First-principles data

- MgCd2Se3 in I-4m2: MACE-MPA-0 (machine-learned potential) unit-cell volume 350.3 Å³, number of formula units Z 2